First-principles data

r²SCAN+rVV10 predicts that a-Al0.5Si0.5O1.29N0.3 (remark: a learned potential made the glass) has a density of 2.847 g/cm^3, a Young's modulus of 128.627 GPa, a ⟨CN_cation⟩ of 4.219, a mean bond length of 1.747 angstrom and an energy of formation ΔEf of -2.649 eV/atom.